## alpha-CsPbI3 in Pm-3m
PET-OMAD-S (machine-learned potential) results
unit cell volume (Z = 1): 243.3 Å³

## Bi4As2S3 in P-3m1
r2SCAN+rVV10 results
unit cell volume: 237.4 Å³
number of formula units Z: 1
volume per atom: 26.38 Å³

## α-NaAlO2 in R-3m
r²SCAN results
unit cell volume (hexagonal axes): 112.6 Å³
number of formula units Z: 3
volume per atom: 9.386 Å³

## AcMgTlH in P4/nmm
r²SCAN results
unit cell volume (Z = 2): 185.9 Å³
volume per atom: 23.24 Å³

## Te2SO7 in Pmn21
r2SCAN+D4 results
unit cell volume (Z = 2): 287.8 Å³

## BaCaAl4O8 in Pm
SevenNet-0+D3(BJ) (machine-learned potential) results
unit cell volume: 159.3 Å³
number of formula units Z: 1

## LuVGe in I4/mmm
r²SCAN results
unit cell volume (12 atoms): 219.7 Å³

## SrRhBi in P21/m
r²SCAN results
unit cell volume (Z = 2): 180.8 Å³

## CsSn2O3F3 in F-43m
r²SCAN results
unit cell volume: 1209 Å³
number of atoms in the cell: 72

## trilayer nickelate La438
r2SCAN+U results
unit cell volume (30 atoms): 415.8 Å³

## CdHg4SeS2Te2 in Cm
optB88-vdW results
unit cell volume: 621.4 Å³
number of formula units Z: 2

## BC2N in P2221
r2SCAN+D4 results
unit cell volume: 46.64 Å³
number of formula units Z: 2

## NbAu4Zn in P4/mmm
r²SCAN results
unit cell volume (6 atoms): 101.2 Å³

## GeSi5 in Imm2
GFN1-xTB (tight binding) results
unit cell volume: 268.5 Å³
number of atoms in the cell: 12

## Sr2CuAgF8 in Fmmm
GGA-PBEsol results
unit cell volume (48 atoms): 705.6 Å³

## LuYCu6 in R-3m
MACE-MPA-0 (machine-learned potential) results
unit cell volume (hexagonal axes, Z = 3): 407.3 Å³